Simulation summary

According to r2SCAN meta-GGA, SrSnB2S6 (space group R-3) has a linear pressure coefficient of Eg of 28.2 meV/GPa, a theoretical band gap volume deformation potential of -1.38 eV, a theoretical rate of change of the minimum vertical gap with the natural logarithm of volume of -2.76 eV and a K of 49.0 GPa.